Formula; Functional; Remark; Result
monolayer GaTe on graphite; r²SCAN+rVV10; -; "unrelaxed work of separation 0.267 J/m²; spacing 3.65 Å; work function of the contact 4.31 eV; change of vacuum level on adding the sheet 0.254 eV"
NbC(100)/ML HfS2 contact; r²SCAN+rVV10; -; "unrelaxed work of separation 0.935 J/m²; spacing 2.77 Å; work function of the contact 3.71 eV; change of vacuum level on adding the sheet 1.32 eV"
Bi(01-12)/ML MoS2 contact; r²SCAN+rVV10; -; "unrelaxed work of separation 0.362 J/m²; work function of the contact 4.225 eV"
Pt(111)/ML MoSi2N4 contact; r²SCAN+rVV10; -; "unrelaxed work of separation 0.552 J/m²; spacing 3.109 Å; work function of the contact 5.819 eV; change of vacuum level on adding the sheet -0.921 eV"
Co(0001)/ML MoSSe (Se side down) contact; r²SCAN+rVV10; -; "unrelaxed work of separation 1.110 J/m²; spacing 2.403 Å; work function of the contact 5.131 eV; change of vacuum level on adding the sheet 0.015 eV"
Ca2N/ML PtSe2 contact; r²SCAN+rVV10; the sheet didn't stay whole; "unrelaxed work of separation 2.08 J/m²; spacing 2.44 Å; work function of the contact 3.59 eV; change of vacuum level on adding the sheet 1.15 eV"
Ti(10-10)/ML MoS2 contact; r²SCAN+rVV10; the sheet didn't stay whole; "unrelaxed work of separation 5.34 J/m²; spacing 1.44 Å; work function of the contact 3.80 eV; change of vacuum level on adding the sheet 1.41 eV"
monolayer BiOBr on RuO2(110); r²SCAN+rVV10; -; "unrelaxed work of separation 0.410 J/m²; spacing 2.18 Å; work function of the contact 5.47 eV; change of vacuum level on adding the sheet -0.314 eV"
RuAl(110)/ML ZrSe2 contact; r²SCAN+rVV10; -; "unrelaxed work of separation 1.39 J/m²; spacing 2.32 Å; work function of the contact 4.85 eV; change of vacuum level on adding the sheet 0.207 eV"
TiN(110)/ML InSe contact; r²SCAN+rVV10; the sheet didn't stay whole; "unrelaxed work of separation 2.22 J/m²; spacing 2.42 Å; work function of the contact 3.07 eV; change of vacuum level on adding the sheet 1.72 eV"
Pt(100)/ML WSSe (S side down) contact; r²SCAN+rVV10; -; "unrelaxed work of separation 1.49 J/m²; spacing 2.26 Å; work function of the contact 5.83 eV; change of vacuum level on adding the sheet -1.64 eV"
Mo(100)/ML TiS3 contact; r²SCAN+rVV10; the sheet didn't stay whole; "unrelaxed work of separation 7.10 J/m²; spacing 1.62 Å; work function of the contact 3.89 eV; change of vacuum level on adding the sheet 0.936 eV"
Ga(010)/ML MoSSe (S side down) contact; r²SCAN+rVV10; -; "unrelaxed work of separation 0.478 J/m²; spacing 2.674 Å; work function of the contact 4.820 eV; change of vacuum level on adding the sheet -0.686 eV"
monolayer SnS on Cr(100); r²SCAN+rVV10; the sheet didn't stay whole; "unrelaxed work of separation 4.603 J/m²; work function of the contact 4.154 eV; change of vacuum level on adding the sheet -0.024 eV"
Re(10-10)/ML HfSe2 contact; r²SCAN+rVV10; -; "unrelaxed work of separation 1.74 J/m²; spacing 1.95 Å; work function of the contact 4.82 eV; change of vacuum level on adding the sheet -0.0585 eV"
WSi2(110)/ML GeSe contact; r²SCAN+rVV10; -; "unrelaxed work of separation 1.54 J/m²; spacing 2.67 Å; work function of the contact 4.29 eV; change of vacuum level on adding the sheet -0.128 eV"
Ir(110)/ML h-BN contact; r²SCAN+rVV10; -; "unrelaxed work of separation 1.011 J/m²; spacing 2.514 Å; work function of the contact 4.965 eV; change of vacuum level on adding the sheet -1.213 eV"
ZrTe2/ML Sb2Te3 contact; r²SCAN+rVV10; -; "unrelaxed work of separation 0.257 J/m²; spacing 3.54 Å; work function of the contact 5.02 eV; change of vacuum level on adding the sheet -0.141 eV"
monolayer GeS on Ti(10-10); r²SCAN+rVV10; the sheet didn't stay whole; "unrelaxed work of separation 3.868 J/m²; spacing 1.368 Å; work function of the contact 3.940 eV; change of vacuum level on adding the sheet 0.400 eV"
Ru(0001)/ML GeS contact; r²SCAN+rVV10; the sheet didn't stay whole; "unrelaxed work of separation 1.92 J/m²; spacing 2.18 Å; work function of the contact 5.21 eV; change of vacuum level on adding the sheet -1.14 eV"
TaS2/ML PdSe2 contact; r²SCAN+rVV10; -; "unrelaxed work of separation 0.316 J/m²; spacing 3.01 Å; work function of the contact 6.12 eV; change of vacuum level on adding the sheet -0.583 eV"
Fe(110)/ML WSSe (S side down) contact; r²SCAN+rVV10; -; "unrelaxed work of separation 1.346 J/m²; spacing 2.169 Å; work function of the contact 5.061 eV; change of vacuum level on adding the sheet -1.105 eV"
PdBi2/ML MoSe2 contact; r²SCAN+rVV10; -; "unrelaxed work of separation 0.366 J/m²; spacing 3.465 Å; work function of the contact 3.813 eV; change of vacuum level on adding the sheet 0.428 eV"
monolayer ZrS2 on AuAl2(111); r²SCAN+rVV10; -; "unrelaxed work of separation 1.020 J/m²; spacing 2.256 Å; work function of the contact 4.505 eV"
Ti(10-11)/ML GaTe contact; r²SCAN+rVV10; the sheet didn't stay whole; "unrelaxed work of separation 2.60 J/m²; spacing 2.19 Å; work function of the contact 3.94 eV; change of vacuum level on adding the sheet 0.560 eV"
Pd(110)/ML GeSe contact; r²SCAN+rVV10; the sheet didn't stay whole; "unrelaxed work of separation 4.095 J/m²; work function of the contact 4.871 eV"
Sb(0001)/ML PtTe2 contact; r²SCAN+rVV10; -; "unrelaxed work of separation 0.310 J/m²; spacing 3.18 Å; work function of the contact 4.356 eV; change of vacuum level on adding the sheet -0.050 eV"
Ti(11-20)/ML HfS2 contact; r²SCAN+rVV10; the sheet didn't stay whole; "unrelaxed work of separation 3.602 J/m²; spacing 1.379 Å; work function of the contact 3.257 eV; change of vacuum level on adding the sheet 1.825 eV"
TiC(100)/ML ZrSe3 contact; r²SCAN+rVV10; -; "unrelaxed work of separation 0.571 J/m²; spacing 3.14 Å; work function of the contact 4.60 eV; change of vacuum level on adding the sheet 0.608 eV"
NiSi2(111)/ML PdSe2 contact; r²SCAN+rVV10; the sheet didn't stay whole; "unrelaxed work of separation 1.59 J/m²; spacing 2.17 Å; work function of the contact 4.67 eV; change of vacuum level on adding the sheet 0.453 eV"
Bi(01-12)/ML TiS3 contact; r²SCAN+rVV10; -; "unrelaxed work of separation 0.388 J/m²; spacing 3.375 Å; work function of the contact 4.168 eV; change of vacuum level on adding the sheet 0.812 eV"
monolayer HfSe2 on Ru(0001); r²SCAN+rVV10; -; "unrelaxed work of separation 1.39 J/m²; spacing 2.34 Å; work function of the contact 5.07 eV; change of vacuum level on adding the sheet -0.206 eV"